DFT results

1. Tl2SiSe3 (space group P-1): r2SCAN+rVV10 volume of the unit cell (12 atoms) 342.5 Å³
2. Al₄BSb₅ (space group R3m): DFT-PBEsol volume of the unit cell (hexagonal axes) 808.1 Å³, number of atoms in the cell 30
3. SnGeS₃ (space group P2₁/c): DFT-PBEsol volume of the unit cell (Z = 4) 477.0 Å³
4. CoAlO₃ (space group R3c): r2SCAN+U volume of the unit cell (hexagonal axes) 255.3 Å³, number of formula units Z 6, volume per atom 8.510 Å³
5. LuNi₂B₂C (lutetium nickel borocarbide) (space group I4/mmm): vdW-DF2 volume of the unit cell (Z = 2) 134.6 Å³
6. LiYPCl (space group R3m): r2SCAN+rVV10 volume of the unit cell (hexagonal axes) 264.8 Å³, number of atoms in the cell 12, volume per atom 22.06 Å³
7. TaPd₂Cu (space group P4/mmm): PET-OMat-S (machine-learned potential) volume of the unit cell (4 atoms) 60.07 Å³
8. Ti₂N (dititanium nitride) (space group I4₁/amd): PET-OMat-S (machine-learned potential) volume of the unit cell (Z = 4) 153.3 Å³
9. ordered MgSn₀.₅Ge₀.₅P₂ (space group I4̄): DFT (LDA) volume of the unit cell (16 atoms) 364.6 Å³
10. Ir3In7 (space group Im-3m): DFT (r2SCAN) volume of the unit cell 843.6 Å³, number of atoms in the cell 40
11. otavite (CdCO3) (space group R-3c): hybrid DFT (HSE06) volume of the unit cell (hexagonal axes) 348.6 Å³, number of formula units Z 6, volume per atom 11.62 Å³
12. Mg₃O₂(SeO₃) (space group P1̄): r2SCAN+rVV10 volume of the unit cell (72 atoms) 751.0 Å³, volume per atom 10.43 Å³